| Formula | Symmetry | Functional | Remark | Result |
|---|---|---|---|---|
| Ba$_3$MnS$_5$ | I4/mcm, No. 140 | r2SCAN+rVV10 | - | convex hull distance ΔE$_{hull}$ 51 meV per atom; atomisation energy per atom 4.72 eV/atom; density 4.34 g cm⁻³ |
| double perovskite Ca2FeOsO6 | P21/c | r2SCAN+U | - | convex hull distance ΔE$_{hull}$ 0.0 meV per atom; density 6.16 g cm⁻³; DFT+SOC formation energy -2.315 eV/atom |
| Zn$_2$(O$_2$)F$_4$ | C2/m, No. 12 | r2SCAN+rVV10 | - | convex hull distance ΔE$_{hull}$ 71 meV per atom; atomisation energy per atom 3.49 eV/atom; density 3.93 g cm⁻³ |
| Fr$_2$AmTe$_3$O$_{12}$ | R-3m, No. 166 | DFT-r2SCAN | - | convex hull distance ΔE$_{hull}$ 0.0 meV per atom; density 7.12 g cm⁻³; DFT+SOC formation energy -1.641 eV/atom |
| Y$_{12}$Ga$_7$Si | I4/mcm, No. 140 | DFT-r2SCAN | - | convex hull distance ΔE$_{hull}$ 0.0 meV per atom; atomisation energy per atom 4.38 eV/atom; density 5.25 g cm⁻³ |
| Cl8PtSr2 | C2/m, monoclinic | r2SCAN+rVV10 | - | convex hull distance ΔE$_{hull}$ 79 meV per atom; atomisation energy per atom 3.71 eV/atom; density 3.43 g cm⁻³; DFT+SOC formation energy -1.854 eV/atom |
| AmGd3O14Zr4 | R-3m, rhombohedral | DFT-r2SCAN | - | convex hull distance ΔE$_{hull}$ 15 meV per atom; atomisation energy per atom 7.19 eV/atom; density 7.28 g cm⁻³; DFT+SOC formation energy -3.700 eV/atom |
| CuNbO$_3$ | R-3, No. 148 | DFT-r2SCAN | - | convex hull distance ΔE$_{hull}$ 106 meV per atom; atomisation energy per atom 5.84 eV/atom; density 5.97 g cm⁻³ |
| NaCaHoH6 | P-6 | DFT-r2SCAN | 4f levels left out | convex hull distance ΔE$_{hull}$ 0.0 meV per atom; density 3.87 g cm⁻³ |
| Li3Pb2Se6U | C2/m, monoclinic | r2SCAN+rVV10 | - | convex hull distance ΔE$_{hull}$ 8 meV per atom; atomisation energy per atom 3.93 eV/atom; density 6.48 g cm⁻³; DFT+SOC formation energy -1.124 eV/atom |
| Y2Si(PO4)2(P2O7) | P21212 | DFT-r2SCAN | - | convex hull distance ΔE$_{hull}$ 11 meV per atom; atomisation energy per atom 6.07 eV/atom; density 3.02 g cm⁻³ |
| CaCdSnO4 | Imma | DFT-r2SCAN | - | convex hull distance ΔE$_{hull}$ 54 meV per atom; atomisation energy per atom 4.63 eV/atom; density 5.53 g cm⁻³; DFT+SOC formation energy -2.086 eV/atom |
| C$_{19}$H$_{10}$ClNO$_4$ | Cc, No. 9 | r2SCAN+rVV10 | - | convex hull distance ΔE$_{hull}$ 286 meV per atom; atomisation energy per atom 5.52 eV/atom; density 1.66 g cm⁻³ |
| Tl$_2$PaI$_4$Br$_2$ | C2/m, No. 12 | r2SCAN+rVV10 | - | convex hull distance ΔE$_{hull}$ 24 meV per atom; atomisation energy per atom 3.37 eV/atom; density 6.05 g cm⁻³; DFT+SOC formation energy -1.059 eV/atom |
| C$_{30}$H$_{22}$N$_4$O$_8$ | P-1, No. 2 | r2SCAN+rVV10 | - | convex hull distance ΔE$_{hull}$ 215 meV per atom; atomisation energy per atom 5.32 eV/atom; density 1.59 g cm⁻³ |
| In$_2$NpCl$_6$ | P4$_2$/mnm, No. 136 | r2SCAN+rVV10 | - | convex hull distance ΔE$_{hull}$ 150 meV per atom; atomisation energy per atom 3.65 eV/atom; density 3.61 g cm⁻³; DFT+SOC formation energy -1.636 eV/atom |
| C$_7$H$_{12}$O$_4$ | P-1, No. 2 | r2SCAN+rVV10 | - | convex hull distance ΔE$_{hull}$ 111 meV per atom; atomisation energy per atom 4.56 eV/atom; density 1.46 g cm⁻³ |
| Li$_2$PrNpO$_2$Se$_2$ | P4mm, No. 99 | DFT-r2SCAN | 4f levels left out | convex hull distance ΔE$_{hull}$ 18 meV per atom; density 6.60 g cm⁻³; net moment of the non-4f electrons 0.00 μB per formula unit |
| Tl$_3$PbIn$_3$I$_8$ | R-3m, No. 166 | r2SCAN+rVV10 | - | convex hull distance ΔE$_{hull}$ 51 meV per atom; atomisation energy per atom 2.58 eV/atom; density 5.53 g cm⁻³; DFT+SOC formation energy -0.541 eV/atom |
| Li$_3$CoMn$_2$O$_6$ | C2, No. 5 | r2SCAN+U | - | convex hull distance ΔE$_{hull}$ 26 meV per atom; density 4.44 g cm⁻³ |
| V$_3$O$_5$F | P-1, No. 2 | r2SCAN+U | - | convex hull distance ΔE$_{hull}$ 0.0 meV per atom; density 4.52 g cm⁻³ |
| Cs$_3$Rh$_2$Br$_9$ | P6$_3$/mmc, No. 194 | r2SCAN+rVV10 | - | convex hull distance ΔE$_{hull}$ 0.0 meV per atom; atomisation energy per atom 3.20 eV/atom; density 4.93 g cm⁻³ |
| Ga$_3$BN$_4$ | Cm, No. 8 | DFT-r2SCAN | - | convex hull distance ΔE$_{hull}$ 271 meV per atom; atomisation energy per atom 4.80 eV/atom; density 5.77 g cm⁻³ |
| Ba$_4$GeI$_4$ | C2/m, No. 12 | r2SCAN+rVV10 | - | convex hull distance ΔE$_{hull}$ 18 meV per atom; atomisation energy per atom 3.73 eV/atom; density 4.46 g cm⁻³; DFT+SOC formation energy -1.630 eV/atom |
| KGaCl4 | Pnma | r2SCAN+rVV10 | - | convex hull distance ΔE$_{hull}$ 9 meV per atom; atomisation energy per atom 3.31 eV/atom; density 2.45 g cm⁻³ |
| Rb3ErNb2O8 | P-3m1 | DFT-r2SCAN | 4f levels left out | convex hull distance ΔE$_{hull}$ 0.0 meV per atom; density 4.73 g cm⁻³ |
| Pd2S3 | Pmmn | r2SCAN+rVV10 | - | convex hull distance ΔE$_{hull}$ 85 meV per atom; atomisation energy per atom 3.93 eV/atom; density 4.84 g cm⁻³ |
| Rb$_3$PaS$_8$ | I-42m, No. 121 | r2SCAN+rVV10 | - | convex hull distance ΔE$_{hull}$ 0.0 meV per atom; atomisation energy per atom 4.03 eV/atom; density 3.54 g cm⁻³; DFT+SOC formation energy -1.199 eV/atom |
| TbTmCF$_2$ | P3m1, No. 156 | DFT-r2SCAN | 4f levels left out | convex hull distance ΔE$_{hull}$ 4 meV per atom; density 8.77 g cm⁻³ |
| Bi$_6$Ti$_3$MoO$_{18}$ | P1, No. 1 | DFT-r2SCAN | - | convex hull distance ΔE$_{hull}$ 5 meV per atom; atomisation energy per atom 5.13 eV/atom; density 8.04 g cm⁻³; DFT+SOC formation energy -2.006 eV/atom |
| CsPb2PuO6 | R3 | r2SCAN+U | - | convex hull distance ΔE$_{hull}$ 157 meV per atom; density 7.35 g cm⁻³ |
| Rb$_3$Fe$_2$Cl$_9$ | P-3m1, No. 164 | r2SCAN+U+rVV10 | - | convex hull distance ΔE$_{hull}$ 0.0 meV per atom; density 3.21 g cm⁻³ |